CrPd$_{6}$Au (#123) | DFT-r2SCAN | normalized volume derivative of the magnetic moment, (V/M)(dM/dV): 0.73 | K: 172 GPa